Simulation summary

Within r2SCAN, Bi2Ge2O7 in C2/m is found to have a mean longitudinal polar phonon of 53 meV.

YCuOSe in P4/nmm, No. 129 was studied in r2SCAN, where its mean longitudinal polar phonon equals 36 meV.

LaSc3S6 in P21/m was studied in r2SCAN, where its mean longitudinal polar phonon equals 43 meV.

Hf2NiRuSb2 in I-42d, No. 122 was studied in r2SCAN, where its mean longitudinal polar phonon equals 31 meV.

GaTe in R3m, No. 160 was studied in r2SCAN+rVV10 and r2SCAN, where its mean longitudinal polar phonon equals 25 meV.

Within r2SCAN+rVV10 and r2SCAN, SiSe2 in P21/c is found to have a mean longitudinal polar phonon of 46 meV.

Within r2SCAN, Bi3(Se2O5)(SeO3)3F in P21, No. 4 is found to have a mean longitudinal polar phonon of 47 meV.